Calculated properties

Q: What does SCAN give for Ge1 Mn1 Mo1 V1 (F-43m, cubic) (remark: not the ground state; doubtful)?
A: The cell volume is 217.5 Å³ and the number of formula units Z is 4.